DFT results

compound, symmetry, system, method, remark, E_bind (single Ca interstitial) [eV]
strontium orthogermanate (Sr₂GeO₄), Pna2₁, Ca interstitial defect, DFT (r2SCAN), with the framework broken, -0.85